When Y7Ir2Se2 in No. 44 is calculated with r2SCAN, the average partial charge on yttrium by Bader partitioning is 1.37 e, the average partial charge on iridium by Bader partitioning is -3.17 e and the average partial charge on selenium by Bader partitioning is -1.63 e.
We ran r²SCAN+rVV10 on Rb2CaCdAs2 in No. 115 and found that its average partial charge on rubidium by Bader partitioning is 0.73 e, its average partial charge on calcium by Bader partitioning is 1.36 e, its average partial charge on cadmium by Bader partitioning is 0.24 e and its average partial charge on arsenic by Bader partitioning is -1.53 e.